Simulation summary

r²SCAN+rVV10 shifted to the HSE06 gap run on Ag5AsSe4Cl2 in Amm2 finished: refractive index at long wavelengths = 2.73, electronic permittivity = 7.47, refractive index at 589 nm = 3.54, birefringence at long wavelengths = 0.059, birefringence at 589 nm = 0.534, onset of direct absorption at 1 per μm = 1.72 eV
r²SCAN+rVV10 shifted to the HSE06 gap run on K3Pr2HoTe6 in C2/m finished: refractive index at long wavelengths = 2.51, electronic permittivity = 6.28, refractive index at 589 nm = 2.84, birefringence at long wavelengths = 0.185, birefringence at 589 nm = 0.347, onset of direct absorption at 1 per μm = 2.69 eV
r²SCAN+rVV10 shifted to the HSE06 gap run on CH4AgClN2S in Pbca finished: refractive index at long wavelengths = 1.93, electronic permittivity = 3.73, refractive index at 589 nm = 1.99, birefringence at long wavelengths = 0.188, birefringence at 589 nm = 0.210, Abbe number = 23
r²SCAN shifted to the HSE06 gap run on PbPtF6 in R-3m finished: refractive index at long wavelengths = 1.81, electronic permittivity = 3.27, refractive index at 589 nm = 1.84, birefringence at long wavelengths = 0.071, birefringence at 589 nm = 0.074, Abbe number = 40
r²SCAN shifted to the HSE06 gap run on Tl2Al2O(PO4)2 in P-1 finished: refractive index at long wavelengths = 1.73, electronic permittivity = 2.99, refractive index at 589 nm = 1.76, birefringence at long wavelengths = 0.038, birefringence at 589 nm = 0.046, Abbe number = 37
r²SCAN shifted to the HSE06 gap run on MgCuP in P63mc finished: refractive index at long wavelengths = 3.55, electronic permittivity = 12.6, refractive index at 589 nm = 4.17, birefringence at long wavelengths = 0.114, birefringence at 589 nm = 0.404, onset of direct absorption at 1 per μm = 1.37 eV
r²SCAN shifted to the HSE06 gap with spin–orbit coupling run on Bi2GeS4 in R-3m finished: refractive index at long wavelengths = 4.20, electronic permittivity = 17.6, refractive index at 589 nm = 4.61, birefringence at long wavelengths = 0.328, birefringence at 589 nm = 0.136, onset of direct absorption at 1 per μm = 0.90 eV
r²SCAN+rVV10 shifted to the HSE06 gap run on C19H13BrO in P-1 finished: refractive index at long wavelengths = 1.95, electronic permittivity = 3.82, refractive index at 589 nm = 2.08, birefringence at long wavelengths = 0.669, birefringence at 589 nm = 0.868, Abbe number = 7.8
r²SCAN+rVV10 shifted to the HSE06 gap run on C2H4LiNaO5 in P-1 finished: refractive index at long wavelengths = 1.49, electronic permittivity = 2.23, refractive index at 589 nm = 1.51, birefringence at long wavelengths = 0.186, birefringence at 589 nm = 0.195, Abbe number = 60
r²SCAN shifted to the HSE06 gap run on CaAg(SeO4)2 in C2/m finished: refractive index at long wavelengths = 1.87, electronic permittivity = 3.52, refractive index at 589 nm = 2.14, birefringence at long wavelengths = 0.139, birefringence at 589 nm = 0.344, onset of direct absorption at 1 per μm = 2.15 eV
r²SCAN shifted to the HSE06 gap run on K3VO2(SO4)2 in P21 finished: refractive index at long wavelengths = 1.61, electronic permittivity = 2.59, refractive index at 589 nm = 1.63, birefringence at long wavelengths = 0.075, birefringence at 589 nm = 0.082, Abbe number = 40
r²SCAN shifted to the HSE06 gap run on Mg3IO6 in R-3 finished: refractive index at long wavelengths = 1.95, electronic permittivity = 3.80, refractive index at 589 nm = 2.04, birefringence at long wavelengths = 0.035, birefringence at 589 nm = 0.010, onset of direct absorption at 1 per μm = 2.79 eV
r²SCAN+U shifted to the HSE06 gap run on Tl2HgUBr6 in P1 finished: refractive index at long wavelengths = 1.90, electronic permittivity = 3.61, refractive index at 589 nm = 1.97, birefringence at long wavelengths = 0.042, birefringence at 589 nm = 0.048, Abbe number = 18
r²SCAN shifted to the HSE06 gap run on CsAl(SeO4)2 in C2/m finished: refractive index at long wavelengths = 1.64, electronic permittivity = 2.70, refractive index at 589 nm = 1.66, birefringence at long wavelengths = 0.030, birefringence at 589 nm = 0.030, Abbe number = 57
r²SCAN+rVV10 shifted to the HSE06 gap run on K2BaThSe4 in P2/m finished: refractive index at long wavelengths = 2.21, electronic permittivity = 4.87, refractive index at 589 nm = 2.35, birefringence at long wavelengths = 0.134, birefringence at 589 nm = 0.175, onset of direct absorption at 1 per μm = 3.40 eV
r²SCAN shifted to the HSE06 gap run on Ba2TbOsO6 in Fm-3m (remark: 4f levels left out) finished: refractive index at long wavelengths = 2.21, electronic permittivity = 4.91, refractive index at 589 nm = 2.37, onset of direct absorption at 1 per μm = 2.79 eV, calculated onset above band gap = 0.91 eV, onset of direct absorption at 10 per μm = 2.88 eV
r²SCAN+rVV10 shifted to the HSE06 gap run on C12H12Br2N8 in C2/c finished: refractive index at long wavelengths = 1.78, electronic permittivity = 3.17, refractive index at 589 nm = 1.83, birefringence at long wavelengths = 0.292, birefringence at 589 nm = 0.335, Abbe number = 22
r²SCAN shifted to the HSE06 gap run on RbNdSi(CN2)4 in I-4 finished: refractive index at long wavelengths = 1.78, electronic permittivity = 3.19, refractive index at 589 nm = 1.82, birefringence at long wavelengths = 0.239, birefringence at 589 nm = 0.261, Abbe number = 31
r²SCAN+rVV10 shifted to the HSE06 gap run on LiRuCl2F4 in P-421m finished: refractive index at long wavelengths = 2.15, electronic permittivity = 4.62, refractive index at 589 nm = 2.59, birefringence at long wavelengths = 0.032, birefringence at 589 nm = 0.255, onset of direct absorption at 1 per μm = 2.21 eV
r²SCAN shifted to the HSE06 gap with spin–orbit coupling run on CsNa2BiCl6 in R3 finished: refractive index at long wavelengths = 1.82, electronic permittivity = 3.31, refractive index at 589 nm = 1.88, birefringence at long wavelengths = 0.010, birefringence at 589 nm = 0.013, Abbe number = 17
r²SCAN+U+rVV10 shifted to the HSE06 gap run on LiMnInBr4 in P21/m finished: refractive index at long wavelengths = 1.99, electronic permittivity = 3.96, refractive index at 589 nm = 2.06, birefringence at long wavelengths = 0.081, birefringence at 589 nm = 0.095, Abbe number = 18
r²SCAN shifted to the HSE06 gap run on AgCdVO4 in Pnma finished: refractive index at long wavelengths = 2.14, electronic permittivity = 4.58, refractive index at 589 nm = 2.22, birefringence at long wavelengths = 0.111, birefringence at 589 nm = 0.135, Abbe number = 20
r²SCAN+rVV10 shifted to the HSE06 gap run on SrAl2Se4 in Cccm finished: refractive index at long wavelengths = 2.27, electronic permittivity = 5.16, refractive index at 589 nm = 2.37, birefringence at long wavelengths = 0.097, birefringence at 589 nm = 0.112, Abbe number = 19
r²SCAN+rVV10 shifted to the HSE06 gap run on C12H10CuN12 in P-1 finished: refractive index at long wavelengths = 1.76, electronic permittivity = 3.10, refractive index at 589 nm = 1.79, birefringence at long wavelengths = 0.308, birefringence at 589 nm = 0.331, Abbe number = 33
r²SCAN shifted to the HSE06 gap run on AlTa3(PO4)6 in R3 finished: refractive index at long wavelengths = 1.70, electronic permittivity = 2.90, refractive index at 589 nm = 1.73, birefringence at long wavelengths = 0.010, birefringence at 589 nm = 0.011, Abbe number = 37
r²SCAN shifted to the HSE06 gap with spin–orbit coupling run on Na2U2SiO8F2 in I41/amd finished: refractive index at long wavelengths = 1.73, electronic permittivity = 2.99, refractive index at 589 nm = 1.76, birefringence at long wavelengths = 0.107, birefringence at 589 nm = 0.113, Abbe number = 30
r²SCAN shifted to the HSE06 gap run on SrAgInF6 in P42nm finished: refractive index at long wavelengths = 1.48, electronic permittivity = 2.19, refractive index at 589 nm = 1.49, birefringence at long wavelengths = 0.019, birefringence at 589 nm = 0.019, Abbe number = 64
r²SCAN+rVV10 shifted to the HSE06 gap run on Sr2Bi2S5 in P-3m1 finished: refractive index at long wavelengths = 2.78, electronic permittivity = 7.71, refractive index at 589 nm = 3.12, birefringence at long wavelengths = 0.209, birefringence at 589 nm = 0.304, onset of direct absorption at 1 per μm = 2.32 eV
r²SCAN+rVV10 shifted to the HSE06 gap run on RbPd2Se3 in P-3m1 finished: refractive index at long wavelengths = 3.20, electronic permittivity = 10.3, refractive index at 589 nm = 3.46, birefringence at long wavelengths = 0.816, birefringence at 589 nm = 0.299, onset of direct absorption at 1 per μm = 1.35 eV
r²SCAN+U shifted to the HSE06 gap run on NiSnF6 in R-3 finished: refractive index at long wavelengths = 1.50, electronic permittivity = 2.26, refractive index at 589 nm = 1.51, birefringence at long wavelengths = 0.003, birefringence at 589 nm = 0.003, Abbe number = 65
r²SCAN+rVV10 shifted to the HSE06 gap run on Na2Pb3Br8 in C2/m finished: refractive index at long wavelengths = 2.04, electronic permittivity = 4.17, refractive index at 589 nm = 2.13, birefringence at long wavelengths = 0.006, birefringence at 589 nm = 0.008, Abbe number = 17
r²SCAN shifted to the HSE06 gap run on wurtzite-derived Zn2PN3 finished: refractive index at long wavelengths = 2.14, electronic permittivity = 4.59, refractive index at 589 nm = 2.18, birefringence at long wavelengths = 0.008, birefringence at 589 nm = 0.009, Abbe number = 40